DFT results

cubic In4ZnCdO8 in F-43m by DFT-PBEsol => conventional cell volume 758.5 Å³, number of formula units Z 4
NbRuIr2 in P4/mmm by DFT-HSE06 => unit cell volume (4 atoms) 57.91 Å³
trigonal Zn2SSe in P3m1 by PET-OMat-S (machine-learned potential) => unit cell volume (4 atoms) 87.61 Å³
bcc elemental ruthenium by DFT-r2SCAN => unit-cell volume (2 atoms) 27.97 Å³, volume per atom 13.99 Å³
hexagonal In3Hf4 in P6/mmm by DFT-r2SCAN => cell volume 150.6 Å³, number of atoms in the cell 7
tetragonal In5Nb2 in P4/mbm by r²SCAN+D3(BJ) => conventional cell volume 298.0 Å³, number of atoms in the cell 14, volume per atom 21.29 Å³
trigonal ScKTe2 in P-3m1 by DFT-PBEsol => cell volume 126.1 Å³, number of formula units Z 1
tetragonal Zn8Cu4Li in I4/mmm by r²SCAN+rVV10 => cell volume (Z = 2) 353.3 Å³, volume per atom 13.59 Å³
hexagonal Al2Pd3La in P6/mmm by DFT-r2SCAN => cell volume V (Z = 1) 109.7 Å³, volume per atom 18.29 Å³
Cu2ZnSiTe2S2 in C2 by DFT-HSE06 => volume of the unit cell (16 atoms) 360.2 Å³
4H-Ag in P63/mmc by optB86b-vdW => volume of the conventional unit cell 68.54 Å³, number of atoms in the cell 4
monoclinic AgPAsN in C2 by DFT-PBEsol => conventional cell volume 261.0 Å³, number of formula units Z 4